First-principles data

[r2SCAN+rVV10] Ca5SnTe6 in C2/m: average volume per atom = 32.1 A^3/atom
[r2SCAN] Ti6ON2 in P-31m: average volume per atom = 12.2 A^3/atom
[HSE06] MgPb4SSe4 in I4/m, -0.5% biaxial strain parallel to (001): average volume per atom = 27.0 A^3/atom
[r2SCAN] BaMoO3 in R-3m: average volume per atom = 13.7 A^3/atom
[r2SCAN] HfPdAl2 in Cmcm: average volume per atom = 16.8 A^3/atom
[r2SCAN] Sc4Pd15In in P4/mmm: average volume per atom = 15.8 A^3/atom
[r2SCAN] CuHg2InS4 in Pmn2_1: average volume per atom = 23.5 A^3/atom
[HISS] Pt2Al3 in P-3m1: average volume per atom = 15.8 A^3/atom
[r2SCAN+rVV10] FrNpTe2 in P6_3/mmc: average volume per atom = 41.9 A^3/atom
[PBEsol] Lu2ScF9 in R-3: average volume per atom = 13.1 A^3/atom
[r2SCAN] CaAg4F7 in P-1: average volume per atom = 15.4 A^3/atom
[r2SCAN+rVV10] Ba5Ag2N in Fmmm: average volume per atom = 39.2 A^3/atom